First-principles data

Q: What does scattering in proportion to the density of states in r2SCAN with spin-orbit coupling give for NbKCl₆ (space group I-4, tetragonal) (temperature: 600, doping: 21)?
A: The Seebeck coefficient at 600 K and an electron concentration of 10²¹ cm⁻³ with a scattering rate proportional to the density of states is -162 μV K⁻¹ and the p-type Seebeck coefficient S (p = 10²¹ cm⁻³, T = 600 K, τ⁻¹ ∝ DOS) is 168 μV K⁻¹.

Q: What does scattering in proportion to the density of states in r2SCAN with spin-orbit coupling give for cubic K₂CsSb (temperature: 600, doping: 21)?
A: The Seebeck coefficient at 600 K and an electron concentration of 10²¹ cm⁻³ with a scattering rate proportional to the density of states is -26 μV K⁻¹ and the p-type Seebeck coefficient S (p = 10²¹ cm⁻³, T = 600 K, τ⁻¹ ∝ DOS) is 114 μV K⁻¹.